Cs2BaCl4 [Pbam] / r²SCAN+rVV10 / E above hull: 52 meV atom⁻¹ / E_coh: 3.87 eV/atom / density ρ: 3.31 g cm⁻³ [measured: Cs2BaCl4 (I-43d): density = 3.75 g/cm³ (Eu-doped)]
LiBa2ReN4 [P21/m] / r2SCAN meta-GGA / E above hull: 0.0 meV atom⁻¹ / E_coh: 5.05 eV/atom / density ρ: 6.29 g cm⁻³ / formation energy with SOC: -0.997 eV/atom
K3GdAt6 [C2] / r²SCAN+rVV10 / E above hull: 39 meV atom⁻¹ / density ρ: 5.20 g cm⁻³ / formation energy with SOC: -1.262 eV/atom
CsGaAl2I8 [R-3] / r²SCAN+rVV10 / E above hull: 5 meV atom⁻¹ / E_coh: 2.80 eV/atom / density ρ: 4.23 g cm⁻³ / formation energy with SOC: -0.877 eV/atom